First-principles data

* Pd2CoTe6 (No. 162): r2SCAN+rVV10 cell volume (9 atoms) 214.3 Å³, volume per atom 23.81 Å³
* Sn4Cu4La3 (No. 217): r²SCAN unit cell volume (22 atoms) 515.0 Å³